According to Ziman's formula (on r2SCAN's electron-phonon coupling, with PBEsol's spin-orbit correction), Pd₃Pb₂Sb in P6₃/mmc (spin-orbit: if heavy) has a temperature coefficient of the phonon-limited resistivity at 300 K of 0.342 % per K.
At the Ziman's formula (on r2SCAN's electron-phonon coupling, with PBEsol's spin-orbit correction) level, TiTaN in P4/nmm (spin-orbit: if heavy) shows a temperature coefficient of the phonon-limited resistivity at 300 K of 0.418 % per K.